Calculated properties

We ran PET-OMat-S (machine-learned potential) on Ta2NbWMo2 (space group #35) and found that its unit cell volume (Z = 2) is 203.6 Å³.

When NpAu2Sn2 (space group I4/mmm) is calculated with OFR2 (remark: not the ground state), the unit cell volume is 232.8 Å³, the number of formula units Z is 2 and the volume per atom is 23.28 Å³.

We ran r2SCAN+rVV10 on CuCoCr2Te6 (space group #25) and found that its unit cell volume is 1958 Å³, its number of formula units Z is 8 and its volume per atom is 24.47 Å³.

When monoclinic SrBiO3 is calculated with PET-OMAD-S (machine-learned potential), the unit cell volume (Z = 4) is 306.4 Å³ and the volume per atom is 15.32 Å³.

When Pb3CdSn2Se6 (space group #38) is calculated with GGA-PBEsol, the unit cell volume (Z = 2) is 644.6 Å³ and the volume per atom is 26.86 Å³.

We ran HSE on V2Al3 (space group #12) and found that its unit cell volume is 142.4 Å³ and its number of formula units Z is 2.

We ran PET-OMat-S (machine-learned potential) on Pb4Si5Ge3 (space group #156) and found that its unit cell volume is 337.8 Å³ and its number of atoms in the cell is 12.

When Cs2SrZnBr6 (space group #225) is calculated with GGA-PBEsol, the unit cell volume (Z = 4) is 1363 Å³.

When Cu4CdZnSn2S8 (space group P-42m) is calculated with r²SCAN, the unit cell volume is 328.2 Å³, the number of formula units Z is 1 and the volume per atom is 20.51 Å³.

When PbSnF6 (space group #148) is calculated with r²SCAN, the unit cell volume (hexagonal axes, Z = 3) is 323.3 Å³ and the volume per atom is 13.47 Å³.

We ran r²SCAN on W2GeSi3 (space group #65) and found that its unit cell volume (24 atoms) is 331.8 Å³ and its volume per atom is 13.83 Å³.

We ran PET-OMat-S+D3(BJ) (machine-learned potential) on Bi2Sb4Te9 (space group #12) and found that its unit cell volume (30 atoms) is 980.2 Å³ and its volume per atom is 32.67 Å³.

When TiMo7 (space group P4/mmm) is calculated with r²SCAN, the unit cell volume is 125.3 Å³ and the number of formula units Z is 1.

We ran GGA-PBEsol on TaNb3N4 (space group #47) and found that its unit cell volume is 83.97 Å³ and its number of formula units Z is 1.

When Ag2SnBiTe4 (space group #65) is calculated with GGA-PBEsol, the unit cell volume (16 atoms) is 445.2 Å³.

We ran r2SCAN+rVV10 on Ag3AuO2 (space group R-3m) and found that its unit cell volume (hexagonal axes) is 530.6 Å³ and its number of formula units Z is 3.